{"compound": "La2ScAg3", "space_group": "P4/mmm", "method": "r²SCAN", "mean Bader basin volume (La) [Å³]": 24.8, "mean Bader basin volume (Sc) [Å³]": 12.6, "mean Bader basin volume (Ag) [Å³]": 28.9}
{"compound": "ordered SrThAs1.5P0.5", "space_group": "R-3m", "system": "temperature: 300, grain: 50", "method": "Boltzmann equation in r²SCAN+rVV10", "mean lattice thermal conductivity at 300 K by the Boltzmann equation in r2SCAN [W/(m K)]": 5.45, "lattice thermal conductivity in its worst direction at 300 K by the Boltzmann equation in r2SCAN [W/(m K)]": 5.22, "ratio of the best direction's lattice thermal conductivity to the worst's at 300 K by the Boltzmann equation in r2SCAN": 1.14, "mean width of the phonons, as a share of their frequency, at 300 K by the Boltzmann equation in r2SCAN [%]": 0.78, "share of the lattice thermal conductivity that is tunnelling between modes at 300 K by the Boltzmann equation in r2SCAN [%]": 2.44, "mean lattice thermal conductivity in r2SCAN with dispersion forces at 300 K in grains of 50 nm [W/(m K)]": 2.5}
{"compound": "C7H13Cl2N3OPt", "space_group": "P-1", "method": "HSE06", "theoretical least direct gap [eV]": 4.21, "theoretical band gap with spin-orbit coupling [eV]": 3.90, "theoretical least direct gap with spin-orbit coupling [eV]": 4.00}
{"compound": "Hf3CrPt12", "space_group": "P4/mmm", "method": "r²SCAN", "resistivity times mean free path along worst axis [×10⁻¹⁶ Ω m²]": 35.4, "spin polarisation of current [%]": 1}
{"compound": "BaAl2S4", "space_group": "Cccm", "method": "r²SCAN+rVV10", "elastic constant (C11) [GPa]": 110, "elastic constant (C12) [GPa]": 20.9, "elastic constant (C13) [GPa]": 20.3, "elastic constant (C22) [GPa]": 56.5, "elastic constant (C23) [GPa]": 25.9, "elastic constant (C33) [GPa]": 57.6}
{"compound": "In3Al2As2Sb3", "space_group": "R3m", "system": "-2% biaxial strain in the (0001) plane", "method": "r²SCAN", "theoretical band gap [eV]": 0.00}
{"compound": "SnSbSe", "space_group": "R-3m", "method": "r²SCAN+rVV10", "band centre from the valence band top (filled shells, Sb 5p) [eV]": -3.94, "electrons per atom (filled shells, Se 4p)": 4.4, "band centre from the valence band top (filled shells, Se 4p) [eV]": -3.53}
{"compound": "V2SiO5", "space_group": "I41/amd", "method": "HSE06", "energy of formation [eV/atom]": -2.85}
{"compound": "MgNiO3", "space_group": "Pnma", "method": "r²SCAN+U", "energy above hull [meV/atom]": 172, "density [g/cm³]": 4.96}
{"compound": "Ag2ZnSiS4", "space_group": "Pmn2_1", "system": "P incorporated on the Si sublattice", "method": "r²SCAN with HSE06 band edges", "zero phonon line (hole capture at charge -1) [eV]": 1.61, "relaxation energy (hole capture at charge -1) [eV]": 0.87, "mean phonon energy (hole capture at charge -1) [meV]": 11, "lower bound on the Huang Rhys factor (hole capture at charge -1)": 81.9, "classical barrier to nonradiative capture (hole capture at charge -1) [eV]": 0.15, "emission peak if radiative (hole capture at charge -1) [eV]": 0.73}
{"compound": "CaAu2Al", "space_group": "P6_3/mmc", "system": "La incorporated on the Ca sublattice, 1 in 8", "method": "mBEEF", "substitution energy [eV]": -0.29}
{"compound": "amorphous hafnium aluminum silicon oxynitride (Hf₀.₅₆Al₀.₃₅Si₀.₀₉O₁.₁₁₁N₀.₄₇₆)", "method": "r²SCAN+rVV10", "remark": "a learned potential made the glass", "harmonic heat capacity (500 K) [J/(g K)]": 0.407, "harmonic heat capacity (600 K) [J/(g K)]": 0.425}